Within DFT (PBEsol), wurtzite ZnS is found to have a cell volume of 76.67 Å³, a number of formula units Z of 2 and a volume per atom of 19.17 Å³.
WS3 [Pm-3m] was studied in DFT (PBEsol), where its volume of the conventional unit cell (4 atoms) equals 99.76 Å³.
Within DFT (PBEsol), Al2O2Se [I4/mmm] is found to have a unit-cell volume of 122.8 Å³ and a number of formula units Z of 2.
AlSBr [C2/m] was studied in rev-vdW-DF2, where its unit cell volume equals 308.1 Å³ and its number of atoms in the cell equals 12.
Within DFT (PBEsol), In4AsSb3 [#38] is found to have a conventional cell volume of 528.4 Å³ and a number of formula units Z of 2.
Within MACE-MPA-0 (machine-learned potential), Au2CdGeSe2S2 [#1] is found to have a volume of the conventional unit cell (Z = 1) of 212.0 Å³.
USb2 [#129] was studied in PET-OMat-S (machine-learned potential), where its volume of the conventional unit cell (Z = 2) equals 162.1 Å³ and its volume per atom equals 27.02 Å³.
RbAuF4 [#140] was studied in DFT (r2SCAN), where its unit cell volume (24 atoms) equals 456.0 Å³.
Within DFT (r2SCAN), Pd3Au3Al2 [#189] is found to have a volume of the conventional unit cell of 125.5 Å³ and a number of formula units Z of 1.
Within hybrid DFT (HSE06), Na2LiBN2 [#139] is found to have a unit cell volume (12 atoms) of 160.7 Å³ and a volume per atom of 13.39 Å³.
La2MnFeO6 [R-3] was studied in r²SCAN+U, where its unit-cell volume (hexagonal axes, Z = 3) equals 358.2 Å³.
RbSbAsF7 [#4] was studied in r²SCAN+D3, where its volume of the unit cell (20 atoms) equals 356.0 Å³.
Ba3CaS4 [#65] was studied in DFT (r2SCAN), where its volume of the conventional unit cell equals 490.6 Å³ and its number of formula units Z equals 2.
Within optB88-vdW, Pb2Cd2S3Te [#6] is found to have a cell volume of 243.0 Å³, a number of atoms in the cell of 8 and a volume per atom of 30.38 Å³.
KC2N2I [#12] was studied in DFT (r2SCAN), where its conventional cell volume equals 300.5 Å³, its number of formula units Z equals 2 and its volume per atom equals 25.04 Å³.
Within DFT (r2SCAN), Sr2AsBr [#12] is found to have a unit cell volume of 265.8 Å³, a number of formula units Z of 2 and a volume per atom of 33.23 Å³.
Within DFT (r2SCAN), TbAgPb [#186] is found to have a cell volume of 148.8 Å³ and a number of atoms in the cell of 6.
Within DFT (r2SCAN), MgIr2Se4 [#227] is found to have a conventional cell volume of 1210 Å³ and a number of formula units Z of 8.
Within SevenNet-0 (machine-learned potential), Mg2TaS3 [#164] is found to have a conventional cell volume (6 atoms) of 100.9 Å³.
Within DFT (r2SCAN), NbWAl6 [#123] is found to have a volume of the conventional unit cell of 122.5 Å³ and a number of atoms in the cell of 8.
columbite TiO2 was studied in PET-OMAD-S (machine-learned potential), where its unit-cell volume equals 121.5 Å³ and its number of formula units Z equals 4.
Nb2CN [#12] was studied in PET-OMat-S (machine-learned potential), where its volume of the conventional unit cell (Z = 4) equals 180.6 Å³.
Within DFT (PBEsol), SrTl [#221] is found to have a unit-cell volume (Z = 1) of 65.11 Å³.
Co3Ge2S2 [#166] was studied in PET-OMat-S (machine-learned potential), where its cell volume V (hexagonal axes) equals 292.9 Å³ and its number of atoms in the cell equals 21.
Within DFT (r2SCAN), Sc3BiSbTe [#15] is found to have a unit cell volume (24 atoms) of 624.6 Å³.
Within DFT (PBEsol), MgGa2Te4 [#40] is found to have a conventional cell volume of 883.7 Å³, a number of atoms in the cell of 28 and a volume per atom of 31.56 Å³.
Within hybrid DFT (HSE06), InGa6P7 [R3m] is found to have a cell volume V (hexagonal axes) of 887.5 Å³, a number of formula units Z of 3 and a volume per atom of 21.13 Å³.
Within rVV10, LaNi2Si2 [#139] is found to have a conventional cell volume (10 atoms) of 167.1 Å³.
Within DFT (PBEsol), ScTiCo4Al2 [#123] is found to have a unit cell volume of 98.60 Å³ and a number of formula units Z of 1.
Cd3SbCl3 [#221] was studied in optB88-vdW, where its unit cell volume (7 atoms) equals 187.9 Å³.
Hf8MoW3Pb4 [I4/mmm] was studied in PET-OMat-S (machine-learned potential) (remark: doubtful: it relaxed to a cell whose proportions differ from the given one's by over 8%), where its conventional cell volume equals 676.8 Å³ and its number of formula units Z equals 2.
Within hybrid DFT (HSE06), RbAuS2 [#127] is found to have a unit-cell volume of 219.4 Å³, a number of formula units Z of 2 and a volume per atom of 27.43 Å³.